Calculated properties

| crystal | space group | functional | remark | result |
|---|---|---|---|---|
| SnZn$_{2}$CdO$_{4}$ | Pm | DFT-PBE | - | unit-cell volume 116.8 Å³; number of formula units Z 1; volume per atom 14.60 Å³ |
| In$_{3}$Ga$_{2}$PAs$_{4}$ | Cm | DFT (r2SCAN) | - | unit-cell volume 510.6 Å³; number of formula units Z 2 |
| CsKPdSi$_{2}$ | P$\bar{6}$m2 | DFT (r2SCAN) | - | unit-cell volume (Z = 1) 205.5 Å³; volume per atom 41.10 Å³ |
| KNaWBr$_{6}$ | P$\bar{3}$1c | r2SCAN+U+rVV10 | - | unit-cell volume 592.0 Å³; number of formula units Z 2 |
| In4AlGa5As8Bi2 | C2 | DFT-PBEsol | - | unit-cell volume 1066 Å³; number of formula units Z 2; volume per atom 26.66 Å³ |
| BaMn2As2 | I4/mmm | r2SCAN0 | - | unit-cell volume (10 atoms) 244.7 Å³ |
| NiPt15Si24 | P3m1 | DFT (r2SCAN) | - | unit-cell volume (Z = 1) 628.4 Å³ |
| LaY2Mg2 | I4/mmm | DFT (r2SCAN) | - | unit-cell volume (10 atoms) 305.6 Å³ |
| Zr$_{2}$Zn$_{3}$Ga$_{3}$ | Pmmm | DFT (r2SCAN) | - | unit-cell volume 131.4 Å³; number of atoms in the cell 8 |
| strontium zinc tungstate (Sr$_{2}$ZnWO$_{6}$) | I4/m | DFT (r2SCAN) | - | unit-cell volume (Z = 2) 249.8 Å³ |
| CdZn2Bi2 | P-3m1 | DFT-PBEsol | - | unit-cell volume (5 atoms) 126.5 Å³ |
| Ge2Ga2Te5 | P-3m1 | rev-vdW-DF2 | - | unit-cell volume (9 atoms) 244.4 Å³ |
| HfPtSi$_{2}$ | Pmmm | PET-MAD-S 1.6 (machine-learned potential) | doubtful | unit-cell volume (4 atoms) 61.59 Å³ |
| HfZrSi$_{3}$ | Cc | PET-OMat-S (machine-learned potential) | - | unit-cell volume 330.8 Å³; number of atoms in the cell 20 |
| Li$_{4}$CdAs$_{2}$ | R3m | r2SCAN+rVV10 | - | unit-cell volume (hexagonal axes, Z = 3) 351.3 Å³; volume per atom 16.73 Å³ |
| KHO | P2$_{1}$/c | hybrid DFT (HSE06) | - | unit-cell volume 168.8 Å³; number of formula units Z 4 |